Simulation summary

Formula & Symmetry & System & Method & Result \\
\hline
Ge2SeTe & P21/m & sheet, 2 layers & DFT-LDA & cleavage energy 0.55 J m-2 \\
Cs-Rh-Bi compound CsRh3Bi5 & P6/mmm & - & r2SCAN meta-GGA & atomic volume 31.1 Å3/atom \\
CsRuBr3 (cesium ruthenium bromide) & P63/mmc & - & r2SCAN meta-GGA & magnetic moment per atom 0.00 μB per atom \\
YNi2B2C (yttrium nickel borocarbide) & I4/mmm & - & r2SCAN meta-GGA & c-axis resistivity scaling figure of merit (ρ0λ) 11.41 10⁻¹⁶ Ω m² \\
Zr-Os compound Zr5Os & C2/m & - & isotropic Eliashberg theory in PBEsol & superconducting critical temperature Tc from the isotropic Eliashberg equations 7.0 K \\
GaGeTe (gallium germanium telluride) & R-3m & - & r2SCAN+rVV10 & Debye velocity vD 2.06 km/s; maximum speed of sound in any direction 4.35 km/s; lowest elastic wave velocity along any direction 1.44 km/s; polycrystalline specific acoustic impedance ρv_L 18.0 MRayl; κ_min (Cahill, 300 K) 0.43 W/m-K \\
LiMgN & P42/mmc & - & DFT (PBEsol) & low-frequency dielectric constant 10.9 \\
ZnIr2S4 & Fd-3m & - & r2SCAN meta-GGA & atomic volume 17.8 Å3/atom \\
LiLu3O5 (lithium lutetium oxide) & C2 & - & r2SCAN meta-GGA & r2SCAN high-frequency relative permittivity 3.78 \\
SnBiSbTe4 & R3m & sheet, 1 layer & r2SCAN+rVV10 & cleavage energy 0.31 J m-2 \\
CsAu (cesium auride) & Pm-3m & +1.2% biaxial strain in the (110) plane & DFT (PBEsol) & hole eff. mass (directional harmonic avg.) 0.145 m0; shear modulus (VRH average) 7.91 GPa; Hill-averaged Young's modulus 19.94 GPa; E_strain 0.799 meV atom⁻¹; mean in-plane stress σ∥ (positive = tensile) 0.305 GPa \\
Cr³⁺:Rb2NaScF6 (p = 7 GPa) & - & - & embedded-cluster CASCI(3,5) on r2SCAN orbitals & ²E energy 1.965 eV; ⁴T_2 absorption band maximum 1.815 eV; ⁴T_2 Stokes shift 0.329 eV; luminescence photon energy ħω_em 1.486 eV \\